Simulation summary

BaYCuTe₃ (No. 63), Hᵢ; r2SCAN+rVV10 with HSE06 band edges; unpaired-spin count for q = +1 0.00; unpaired-spin count for q = 0 1; unpaired-spin count for q = -1 0.00
Ba₂OTe (No. 129), v_O; r2SCAN+rVV10 with HSE06 band edges (remark: further charges may be stable); unpaired-spin count for q = +2 0.00; unpaired-spin count for q = +1 1
AgCuCdSiS₄ (No. 82), Al_Si; r2SCAN with HSE06 band edges; unpaired-spin count for q = 0 1; unpaired-spin count for q = -1 0.00
AgGaSiS₄ (No. 82), N_S; r2SCAN with HSE06 band edges (remark: further charges may be stable); unpaired-spin count for q = 0 1; unpaired-spin count for q = -1 0.00
lutetium molybdate (No. 60), Luᵢ; r2SCAN with HSE06 band edges; unpaired-spin count for q = +3 0.00; unpaired-spin count for q = +2 1; unpaired-spin count for q = +1 2
Mg₂Si₂AsP₃ (No. 5), Nb_Si; r2SCAN with HSE06 band edges; unpaired-spin count for q = +1 0.00; unpaired-spin count for q = 0 1; unpaired-spin count for q = -1 2
K₃Al₂As₃ (No. 11), v_Al; r2SCAN+rVV10 with HSE06 band edges (remark: further charges may be stable); unpaired-spin count for q = +1 0.00; unpaired-spin count for q = -1 0.00; unpaired-spin count for q = -2 1; unpaired-spin count for q = -3 0.00
LaY₃O₆ (No. 5), Mg_La, on the 2a site, fractional coordinates 0, 0, 0; r2SCAN with HSE06 band edges; unpaired-spin count for q = +1 0.00; unpaired-spin count for q = 0 1; unpaired-spin count for q = -1 0.00
Sr₄Ta₂O₉ (No. 176), Eu_Sr, site multiplicity 2, Wyckoff letter b, coordinates 0, 0, 0; r2SCAN with HSE06 band edges; unpaired-spin count for q = +1 6; unpaired-spin count for q = 0 7; unpaired-spin count for q = -1 8
Ta₂Ni₃S₈ (No. 55), F_S, Wyckoff site 4h, x = 0.08, y = 0.36, z = 0.5; r2SCAN with HSE06 band edges (remark: further charges may be stable); unpaired-spin count for q = +1 0.00; unpaired-spin count for q = 0 1
Ba₈Al₁₀O₅(BO₃)₁₂ (No. 2), v_B, 2i site at (0.07, 0.43, 0.33); r2SCAN with HSE06 band edges (remark: further charges may be stable); unpaired-spin count for q = +1 0.00; unpaired-spin count for q = -1 0.00; unpaired-spin count for q = -2 1; unpaired-spin count for q = -3 0.00
BABF (No. 190), Eu_Ba; r2SCAN with HSE06 band edges (remark: further charges may be stable); unpaired-spin count for q = +1 6; unpaired-spin count for q = 0 7; unpaired-spin count for q = -2 7